Task: estimate the r2SCAN result for Cu9Al2Ge in P4/mmm.
Answer: formation energy -0.12 eV/atom